r²SCAN+rVV10 predicts that C8H24O4P2S (space group P42/nmc) has a m_e* of 2.60 m₀.

r²SCAN+rVV10 gives ZrH2(101) on a Pb2ZrTiO6(110) [perovskite (100)] substrate a closest atomic contact across the interface of 2.02 angstrom and a potential step due to the interface dipole of 0.95 eV.

r2SCAN gives the (001) surface of ScNiCuSi2 (space group I-4m2) (terminated by Sc over Si and, on the other side, terminated by Si over NiCu) an average surface energy of the two slab faces of 1.96 J m-2 and an average tensile surface stress (τ_11 + τ_22)/2 of -0.6 N/m.

r2SCAN predicts that SrSc2F8 (space group C2/m) has a Fröhlich polaron constant α of conduction electrons of 10.9, a dimensionless Fröhlich hole–phonon coupling constant of 10.7 and a ⟨ħω_LO⟩ of 58 meV.

r²SCAN+U predicts that MnInCrO4 (space group Imma) has an E above hull of 36 meV per atom and a volumetric mass density of 5.66 g/cc.

r²SCAN with HSE06 band edges gives Ta vacancy in Sr2InTaO6 (space group C2/m) (in the growth that favours it most) (remark: further charges may be stable) a formation energy (charge -3, Fermi level at VBM) of 13.13 eV, a formation energy (charge -4, Fermi level at VBM) of 15.37 eV and a formation energy (charge -5, Fermi level at VBM) of 17.78 eV.

r2SCAN gives NpCuAsH (space group P4/nmm) a computed electronic band gap E_g with SOC included of 0.00 eV.

r²SCAN with HSE06 band edges predicts that a vacant arsenic site in Zn2Si2AsP3 (space group C2) has a FWHM at room temperature of the luminescence from electron capture by a centre of charge +1 of 0.26 eV.

r²SCAN with HSE06 band edges predicts that lithium substituting for zinc in Mg2ZnP2 (space group P3m1) (growth conditions most conducive to defect formation) has a formation energy (charge 0, Fermi level at VBM) of 1.08 eV and a formation energy (charge -1, Fermi level at VBM) of 1.09 eV.

r2SCAN gives CaGa5 (space group Immm) a resistivity × MFP, worst axis of 19.5 ×10⁻¹⁶ Ω m².

HSE06 gives a zirconium self-interstitial in MgZrN2 (space group I41/amd) (remark: further charges may be stable) a trap level E_t − E_v (4+/3+) of 1.57 eV, a trap depth E_c − E_t (4+/3+) of 0.03 eV, a trap level E_t − E_v (3+/2+) of 1.58 eV, a trap depth E_c − E_t (3+/2+) of 0.01 eV, a trap level E_t − E_v (2+/+) of 1.60 eV and a trap depth E_c − E_t (2+/+) of 0.00 eV.

HSE06+SOC gives mobile electrons in As2SeS2 (space group P21/c) a Seebeck coefficient at 900 K and a carrier concentration of 1e+18 cm⁻³ of -586 μV K⁻¹, a Seebeck coefficient at 900 K and a carrier concentration of 1e+19 cm⁻³ of -388 μV K⁻¹, a Seebeck coefficient at 900 K and a carrier concentration of 1e+20 cm⁻³ of -198 μV K⁻¹ and a Seebeck coefficient at 900 K and a carrier concentration of 1e+21 cm⁻³ of -62 μV K⁻¹.